DFT results

| Formula | Symmetry | Method | Lightness (L*) | a* (CIELAB colour) | CIELAB b* | Chroma (C*_ab) |
|---|---|---|---|---|---|---|
| Nb2 Se4 Zn1 | C2/m, #12 | r²SCAN | 65 | 1 | -7 | 7 |
| Sr5Au2In | I4/mcm | r²SCAN | 84 | -4 | 0.00 | 4 |